Formula	Symmetry	Functional	Unit cell volume (Z = 1) [Å³]
hexagonal AlNb₂B₆	P6/mmm, hexagonal	BEEF-vdW	80.89